{"formula": "C₁₆H₂₀N₈O₈Zn", "sg": "P1̄", "xc": "r²SCAN+rVV10", "modulus of elasticity in shear [GPa]": 8.1, "Young's modulus [GPa]": 21.3, "transverse contraction ratio": 0.32, "density [g/cm^3]": 1.75, "bulk modulus under hydrostatic loading [GPa]": 15.7, "universal anisotropy factor A_U": 7.4}
{"formula": "Ga₂I₈Mg", "sg": "C2/m", "case": "300 K", "xc": "r²SCAN+rVV10", "50% thermal conductivity accumulation frequency at 100 nm grain size [cm-1]": 24, "90% thermal conductivity accumulation frequency at 100 nm grain size [cm-1]": 66}
{"formula": "Ba₃Ge₄O₁₄Sc₂", "sg": "C2", "xc": "r²SCAN", "wavenumber of the most intense infrared band [cm-1]": 728, "IR intensity of the most intense mode [km/mol]": 1259, "total infrared intensity [km/mol]": 16113, "frequency of the highest polar LO mode [cm-1]": 849}
{"formula": "CsHBrI", "sg": "Pm", "xc": "r²SCAN", "remark": "without LO-TO splitting", "highest optical phonon frequency at Γ [cm-1]": 1064}
{"formula": "AsSbSnZn", "sg": "R3m", "xc": "r²SCAN + SOC", "remark": "The undoped crystal's own electrons and holes change the coefficient by 10 μV/K or more up to 10¹⁹ per cm³ at 300 K, up to 10²⁰ at 600 K and up to 10²⁰ at 900 K, and the second set's often at heavier doping and lower temperature too. Those values, of which some even have their sign reversed, hang on the overlap, and on giving electrons and holes the same relaxation time. r2SCAN can close a real gap. HSE06 gives these bands a gap of 0.24 eV", "intrinsic electrical conductivity divided by the relaxation time at 300 K [×10¹⁸ per Ω m s]": 1.3, "intrinsic electrical conductivity divided by the relaxation time at 600 K [×10¹⁸ per Ω m s]": 3.5, "intrinsic electrical conductivity divided by the relaxation time at 900 K [×10¹⁸ per Ω m s]": 6.8}
{"formula": "MoPt2", "sg": "P6/mmm", "xc": "MACE-MPA-0 (machine-learned potential)", "enthalpy of formation [eV atom⁻¹]": -0.19}
{"formula": "Ga₂InN₄Sb", "sg": "R3m", "xc": "r²SCAN", "remark": "without LO-TO splitting", "highest optical phonon frequency at Γ [cm-1]": 655}
{"formula": "Nb₃Si(100) deposited on LaNi₂(100)", "xc": "r²SCAN+rVV10", "ideal work of separation [J m-2]": 3.67, "shortest nearest-neighbor distance across the interface [angstrom]": 2.36}
{"formula": "MgZrCu2", "sg": "Fm-3m", "xc": "r²SCAN", "remark": "metallic, and in good metals electrons carry most of the heat", "Pugh ratio (K/G)": 2.05, "longitudinal wave speed c_L [km/s]": 5.36, "transverse elastic wave velocity v_t [km/s]": 2.91, "mean sound speed [km/s]": 3.25, "T_Debye [K]": 384, "amorphous limit of the lattice thermal conductivity [W m⁻¹ K⁻¹]": 0.98}
{"formula": "amorphous Sb23Ge15Se62", "xc": "r²SCAN+rVV10", "remark": "a learned potential made the glass", "density [g/cm^3]": 4.731, "Young's modulus [GPa]": 17.5, "average coordination number Z": 2.55, "average distance between bonded atoms [angstrom]": 2.518, "per-atom formation energy [eV atom⁻¹]": -0.200}
{"formula": "GdPt₂", "sg": "Fd3̄m", "xc": "r²SCAN", "average Bader charge of Gd [e]": 1.61, "average Bader charge of Pt [e]": -0.81}
{"formula": "LaFe2Ge2", "sg": "I4/mmm", "xc": "HSEsol", "remark": "without LO-TO splitting", "highest optical phonon frequency at Γ [cm-1]": 348}
{"formula": "F₅NaTc", "sg": "C2/c", "xc": "r²SCAN", "average volume of sodium atoms by Bader partitioning [Å³]": 8.4, "average volume of technetium atoms by Bader partitioning [Å³]": 10.6, "average volume of fluorine atoms by Bader partitioning [Å³]": 16.7}
{"formula": "Ti₅Te₄/F-terminated diamond(110) metal-semiconductor junction", "xc": "r²SCAN with HSE06 band edges", "remark": "this method failed its lab check", "Schottky barrier to the conduction band [eV]": 0.51, "Schottky barrier to the valence band [eV]": 4.79}
{"formula": "C₁₀H₈N₂O", "sg": "P1̄", "xc": "r²SCAN+rVV10", "hole effective mass at 12° from the normal to the bc plane [m₀]": 3.8, "m_h* (15° from b) [m₀]": 8.2, "hole effective mass at 14° from the c* axis [m₀]": 18}
{"formula": "Ti2Fe3Si4", "sg": "Cmce", "xc": "r²SCAN + SOC", "spin-only saturation magnetization μ₀M_s [T]": 0.40}
{"formula": "N₁₂P₆TeZn₄", "sg": "I4̄3m", "xc": "r²SCAN", "remark": "signs depend on the cell's orientation", "d14 coefficient for second-harmonic generation [pm/V]": 3.13}
{"formula": "FNb₃O₇", "sg": "Cmmm", "xc": "r²SCAN", "nearest-neighbour Nb–O distance [angstrom]": 1.90, "nearest-neighbour Nb–F distance [angstrom]": 1.96}
{"formula": "Br₈GeK₆", "sg": "R3̄", "xc": "HSE06", "calculated E_g^dir [eV]": 4.59, "calculated energy gap including spin-orbit interaction [eV]": 4.46}
{"formula": "Ba3PrRhO6", "sg": "R-3c", "xc": "r²SCAN", "remark": "4f levels left out", "distance to the convex hull [meV/atom]": 0.0, "density [g/cm^3]": 6.80}
{"formula": "Al₂Cu₂SeTe₃", "sg": "C2", "case": "negative charge carriers (e⁻)", "xc": "r²SCAN + SOC", "thermopower S with 1e+18 carriers/cm³ at 600 K [μV K⁻¹]": -400, "thermopower S with 1e+19 carriers/cm³ at 600 K [μV K⁻¹]": -222, "thermopower S with 1e+20 carriers/cm³ at 600 K [μV K⁻¹]": -137, "thermopower S with 1e+21 carriers/cm³ at 600 K [μV K⁻¹]": -80}
{"formula": "Fe₂Si₇U₃", "sg": "Cmmm", "xc": "r²SCAN", "(ρλ)_max (worst transport axis) [×10⁻¹⁶ Ω m²]": 74.4}
{"formula": "C₃₂H₃₂ClN₄O₄Ru₂", "sg": "I4̄", "xc": "r²SCAN+rVV10", "average volume of nitrogen atoms by Bader partitioning [Å³]": 14.6, "average volume of hydrogen atoms by Bader partitioning [Å³]": 6.2, "average volume of ruthenium atoms by Bader partitioning [Å³]": 12.6, "average volume of carbon atoms by Bader partitioning [Å³]": 10.3, "average volume of oxygen atoms by Bader partitioning [Å³]": 14.8, "average volume of chlorine atoms by Bader partitioning [Å³]": 28.1}
{"formula": "celestine (strontium sulfate)", "sg": "Pnma", "xc": "r²SCAN", "density [g/cm^3]": 3.96, "experimental value": "density = 3.96 g/cm³ (288 to 298 K)"}